First-principles data

Na3PoF in #221 by r2SCAN+rVV10 => magnetic moment per formula unit 0.00 μB
C14 Laves phase Na2Ba by r2SCAN => magnetic moment per formula unit 0.00 μB
Nb12Sb7Te21 in R3m by r2SCAN => magnetic moment per formula unit 0.00 μB
TiGeMoO6 in #7 by r2SCAN+U => magnetic moment per formula unit 0.00 μB
KSiBO4 in P31c by HSE06 => magnetic moment per formula unit 0.00 μB
thortveitite-type calcium pyroarsenate in #12 by r2SCAN => magnetic moment per formula unit 0.00 μB
KTiO2(OH) in #51 by r2SCAN => magnetic moment per formula unit 0.00 μB
La2Co4Ge3As in #38 by BLYP (remark: another spin order may be lower) => magnetic moment per formula unit 2.65 μB
RaCuN in #123 by r2SCAN+rVV10 => magnetic moment per formula unit 0.00 μB
U2MoOsC4 in #31 by r2SCAN => magnetic moment per formula unit 2.22 μB
beta-Ga2Se3 in Cc by r2SCAN+rVV10 => magnetic moment per formula unit 0.00 μB
Sr3LaCo2O8 in #38 by r2SCAN+U => magnetic moment per formula unit 0.00 μB